Computed values

Compound & Symmetry & System & Theory & Result \\
\hline
VPtSSe3 & P3m1 & - & DFT (PBEsol) & density of states within about 0.2 eV of the Fermi energy 0.466 states/eV per atom; spin polarization near E_F 75.38 %; maximum atom-resolved spin moment 1.666 μB \\
La3Ru2Ga3 & C2/m & - & r2SCAN meta-GGA & free-carrier plasma frequency 2.91 eV; root mean square (RMS) electron velocity on the Fermi surface 3.81 ×10⁵ m/s; product of resistivity and mean free path 23.4 ×10⁻¹⁶ Ω m²; minimum plasma frequency 2.26 eV; ω_p,max 3.46 eV; resistivity–mean free path product along the best axis 17.0 ×10⁻¹⁶ Ω m² \\
C15H18O7 & P2_1 & - & r2SCAN+rVV10 & average volume of carbon atoms by Bader partitioning 8.0 Å3; average volume of hydrogen atoms by Bader partitioning 5.9 Å3; average volume of oxygen atoms by Bader partitioning 16.1 Å3 \\
IrGe4(0001) (P3_121) on Al2O3(01-12) (R-3c) & - & - & r2SCAN+rVV10 & smallest cross-interface atomic separation 1.90 angstrom \\
ZnGeO3(0001) (R-3) on BN(0001) (P6_3/mmc) & - & - & r2SCAN+rVV10 & work of separation 0.538 J m-2; smallest cross-interface atomic separation 2.52 angstrom; interface dipole 1.02 eV \\
AsSe2 & C2 & - & r2SCAN+rVV10 and r2SCAN & strongest infrared line wavenumber 212 cm⁻¹; intensity of the strongest infrared line 138 km/mol; total integrated IR intensity 426 km/mol; highest polar longitudinal optical phonon frequency 279 cm⁻¹ \\
Ge4RuP4 & P1 & under uniaxial strain of -0.75% in the [100] direction & DFT (PBEsol) & volume per atom 18 Å³/atom \\
Ba4Sb3AsO14 & C2/m & - & DFT (PBEsol) & bulk modulus K 134 GPa \\
Am2TiVO6 & C2/m & - & r2SCAN+U & volume per atom 12 Å³/atom \\
Na2Cu2Te3 & C2/m & - & r2SCAN+rVV10 & volume per atom 25 Å³/atom \\
TaNbNiPd & P4mm & - & r2SCAN meta-GGA & unscreened intraband plasma energy 4.48 eV; lowest unscreened intraband plasma energy over electric-field directions 3.80 eV; lowest plasmon energy ħω_pl 13.04 eV; solar absorptance α_s (opaque) 41 %; luminous transmittance of a 10 nm thick film 13 %; width of the photon-energy range with hyperbolic dispersion 0.00 eV \\
LaOCl(001) (P4/nmm) on BaSnO3(100) (Pm-3m), lattice match 2 & - & - & r2SCAN+rVV10 & work of separation 0.349 J m-2; smallest cross-interface atomic separation 2.91 angstrom; interface dipole -0.340 eV \\